We ran r2SCAN+rVV10 shifted to the HSE06 gap on monoclinic Rb₅P₄ in C2/m, no. 12 and found that its refractive index at long wavelengths is 2.82, its electronic permittivity is 7.97, its refractive index at 589 nm is 2.15, its birefringence at long wavelengths is 0.828, its birefringence at 589 nm is 0.643 and its onset of direct absorption at 1 per μm is 0.87 eV.